Compound & Space group & Method & Remark & Result \\
\hline
Cd5S3SeTe & #160 & DFT-r2SCAN & - & volume of the conventional unit cell (hexagonal axes) 670.4 Å³; number of atoms in the cell 30 \\
Hg3MgSTe3 & #160 & DFT (LDA) & - & cell volume V (hexagonal axes) 724.8 Å³; number of formula units Z 3 \\
Ag2InAlSe4 & #82 & DFT-HSE06 & - & volume of the conventional unit cell (16 atoms) 423.4 Å³ \\
LaGaH6 & R-3m & MACE-MPA-0 (machine-learned potential) & - & unit-cell volume (hexagonal axes, Z = 3) 228.0 Å³ \\
In4P3Bi & Amm2 & DFT (LDA) & - & cell volume 440.8 Å³; number of atoms in the cell 16 \\
PrSeCl & Pnma & DFT-PBE & - & unit cell volume 299.6 Å³; number of atoms in the cell 12 \\
L12 ScIr3 & - & DFT-r2SCAN & - & unit cell volume (4 atoms) 60.16 Å³ \\
thortveitite-type indium pyrosilicate & - & r2SCAN+D4 & - & cell volume 263.0 Å³; number of atoms in the cell 22 \\
Hg5SeTe4 & I-4 & PET-OMAD-S (machine-learned potential) & - & conventional cell volume 668.3 Å³; number of formula units Z 2 \\
SrPbMg2O2S2 & P3m1 & rVV10 & - & unit cell volume 165.2 Å³; number of atoms in the cell 8; volume per atom 20.65 Å³ \\
NiCu2Sn4 & #12 & DFT-r2SCAN & - & conventional cell volume (14 atoms) 265.1 Å³ \\
BaSeF & #12 & r2SCAN+rVV10 & - & unit cell volume 289.3 Å³; number of formula units Z 4 \\
K2Se3 (dipotassium triselenide) & #36 & DFT-PBE & - & cell volume (20 atoms) 639.7 Å³ \\
SrMnB2O5 & Pbca & r2SCAN+U & - & volume of the conventional unit cell 823.7 Å³; number of atoms in the cell 72; volume per atom 11.44 Å³ \\
D022 titanium trialuminide & #139 & EAM (force field) & doubtful: it relaxed to a cell whose proportions differ from the given one's by over 8% & volume of the unit cell (8 atoms) 136.6 Å³ \\
K2TiF6 (dipotassium hexafluorotitanate) & #164 & DFT-r2SCAN & - & conventional cell volume (9 atoms) 129.6 Å³ \\
GaBPSb & #156 & DFT-PBEsol & - & volume of the unit cell 75.99 Å³; number of formula units Z 1; volume per atom 19.00 Å³ \\
δ-WN & P-6m2 & DFT (LDA) & - & unit-cell volume (Z = 1) 19.67 Å³; volume per atom 9.837 Å³ \\
rock salt indium monophosphide & - & optB86b-vdW & - & unit cell volume 167.4 Å³; number of formula units Z 4; volume per atom 20.93 Å³ \\
PbSnSeS & #12 & DFT (LDA) & - & unit cell volume 400.1 Å³; number of atoms in the cell 16; volume per atom 25.01 Å³ \\
La2Au3Sb & #25 & DFT-r2SCAN & - & conventional cell volume 154.6 Å³; number of formula units Z 1 \\
Al3CoNi & #156 & PET-OMat-S (machine-learned potential) & - & unit-cell volume (5 atoms) 68.62 Å³ \\
Ga2Al2P3Sb & Pm & MACE-MPA-0 (machine-learned potential) & - & unit-cell volume 181.5 Å³; number of formula units Z 1; volume per atom 22.69 Å³ \\
NbMoN2 & #174 & PW91 & - & cell volume 136.0 Å³; number of atoms in the cell 12 \\